Within r2SCAN+D4, Ag4ICl5 (C2/m) is found to have a principal component of the electric field gradient at the iodine nucleus of 192.30 10²¹ V/m², an I quadrupolar asymmetry parameter η_Q of 0.02 and a highest ¹²⁷I nuclear quadrupole resonance (NQR) frequency of 959.6 MHz.